First-principles data

## yttrium orthotantalate (YTaO4) [Cmmm]
AM05 results
unit cell volume (Z = 2): 158.0 Å³
volume per atom: 13.17 Å³

## hafnium dioxide (HfO2) [P21212]
DFT-PBEsol results
unit cell volume: 127.4 Å³
number of atoms in the cell: 12

## RbClF [I4/mmm]
hybrid DFT (HSE06) results
unit cell volume: 308.8 Å³
number of formula units Z: 4

## AlZnTa [Cmcm]
DFT (r2SCAN) results
unit cell volume (Z = 8): 358.1 Å³

## GaAgBa [P4/nmm]
DFT (r2SCAN) results
unit cell volume: 173.0 Å³
number of formula units Z: 2

## LaSbS2Br2 [P21/c]
vdW-DF-cx results
unit cell volume: 1310 Å³
number of formula units Z: 8

## HgCu2SiO4 [Pmn21]
SOGGA results
unit cell volume: 187.4 Å³
number of formula units Z: 2

## CoAgF5 [C2/c]
r2SCAN+U results
unit cell volume (Z = 4): 383.3 Å³